Simulation summary

formula & space group & functional & result \\
\hline
La3MgCu2 & P4/mmm & DFT (r2SCAN) & ΔE$_{hull}$ 42 meV/atom; cohesive energy 3.66 eV/atom; total DOS at the Fermi energy 0.89 per eV per atom; bare Sommerfeld coefficient 12.54 mJ/(mol K²); density ρ 5.90 g/cm³ \\
La$_{2}$Pd$_{2}$Pt$_{6}$P & Amm2 & DFT (r2SCAN) & ΔE$_{hull}$ 0.0 meV/atom; cohesive energy 5.84 eV/atom; total DOS at the Fermi energy 0.42 per eV per atom; bare Sommerfeld coefficient 10.9 mJ/(mol K²); density ρ 13.71 g/cm³; formation energy per atom including spin-orbit coupling -0.943 eV/atom \\
Th$_{6}$BS$_{5}$ & C2/m & DFT (r2SCAN) & ΔE$_{hull}$ 0.0 meV/atom; cohesive energy 6.52 eV/atom; total DOS at the Fermi energy 0.59 per eV per atom; bare Sommerfeld coefficient 16.7 mJ/(mol K²); density ρ 9.23 g/cm³; formation energy per atom including spin-orbit coupling -1.786 eV/atom \\
MgIn$_{6}$Sn$_{5}$ & Cmmm & DFT (r2SCAN) & ΔE$_{hull}$ 113 meV/atom; cohesive energy 2.62 eV/atom; total DOS at the Fermi energy 0.45 per eV per atom; bare Sommerfeld coefficient 12.7 mJ/(mol K²); density ρ 6.90 g/cm³; formation energy per atom including spin-orbit coupling 0.082 eV/atom \\
BaRhIn$_{4}$ & Pmma & DFT (r2SCAN) & ΔE$_{hull}$ 17 meV/atom; cohesive energy 3.39 eV/atom; total DOS at the Fermi energy 0.29 per eV per atom; bare Sommerfeld coefficient 4.14 mJ/(mol K²); density ρ 7.56 g/cm³ \\
Zr$_{2}$Cr$_{4}$Ge$_{3}$C$_{3}$ & C2/c & DFT (r2SCAN) & ΔE$_{hull}$ 10 meV/atom; cohesive energy 5.33 eV/atom; total DOS at the Fermi energy 0.46 per eV per atom; bare Sommerfeld coefficient 13.1 mJ/(mol K²); density ρ 6.91 g/cm³ \\
Pd$_{8}$SbAs$_{2}$ & C2/m & DFT (r2SCAN) & ΔE$_{hull}$ 27 meV/atom; cohesive energy 4.11 eV/atom; total DOS at the Fermi energy 0.36 per eV per atom; bare Sommerfeld coefficient 9.5 mJ/(mol K²); density ρ 10.48 g/cm³; formation energy per atom including spin-orbit coupling -0.370 eV/atom \\
V$_{3}$CoRu$_{2}$ & P4/mmm & DFT (r2SCAN) & ΔE$_{hull}$ 30 meV/atom; cohesive energy 5.49 eV/atom; total DOS at the Fermi energy 0.84 per eV per atom; bare Sommerfeld coefficient 11.82 mJ/(mol K²); density ρ 8.84 g/cm³ \\
TiAu$_{5}$Zn$_{4}$ & Pmmm & DFT (r2SCAN) & ΔE$_{hull}$ 15 meV/atom; cohesive energy 3.05 eV/atom; total DOS at the Fermi energy 0.35 per eV per atom; bare Sommerfeld coefficient 8.2 mJ/(mol K²); density ρ 13.52 g/cm³; formation energy per atom including spin-orbit coupling -0.296 eV/atom \\
CaAlAs & Cmcm & DFT (r2SCAN) & ΔE$_{hull}$ 82 meV/atom; cohesive energy 3.75 eV/atom; total DOS at the Fermi energy 0.06 per eV per atom; bare Sommerfeld coefficient 0.39 mJ/(mol K²); density ρ 3.25 g/cm³ \\
ScMgZr & P4/nmm & DFT (r2SCAN) & ΔE$_{hull}$ 40 meV/atom; cohesive energy 3.81 eV/atom; total DOS at the Fermi energy 0.94 per eV per atom; bare Sommerfeld coefficient 6.63 mJ/(mol K²); density ρ 3.79 g/cm³ \\
SrNi$_{6}$Cu$_{6}$ & Immm & DFT (r2SCAN) & ΔE$_{hull}$ 71 meV/atom; cohesive energy 4.04 eV/atom; total DOS at the Fermi energy 0.62 per eV per atom; bare Sommerfeld coefficient 19.1 mJ/(mol K²); density ρ 8.30 g/cm³ \\